| compound | symmetry | method | result |
|---|---|---|---|
| Cm(OH)2Cl | P21/m | DFT (r2SCAN) | Cm 6d orbital occupancy per atom 1.1; centroid of the occupied Cm 6d PDOS (VBM set to zero) -3.05 eV; Cm 5f orbital occupancy per atom 7.1; centroid of the occupied Cm 5f PDOS (VBM set to zero) -0.72 eV; n(O 2p) per atom summed over filled states 4.9; occupied O 2p band centre relative to the VBM -3.07 eV |
| Co₂F₅ | Cc | r2SCAN+U | n(Co 3d) per atom summed over filled states 6.9; occupied Co 3d band centre relative to the VBM -3.84 eV; n(F 2p) per atom summed over filled states 5.7; occupied F 2p band centre relative to the VBM -3.81 eV |
| C₂₄H₂₈N₄O₄ | P1̄ | r2SCAN+rVV10 | n(N 2p) per atom summed over filled states 2.6; occupied N 2p band centre relative to the VBM -5.16 eV |
| La₅Ni₅Zn₂ | C2/m | DFT (r2SCAN) | n(Zn 3d) per atom summed over filled states 9.9; zinc 3d band centre (filled states only, Fermi level at zero) -7.39 eV |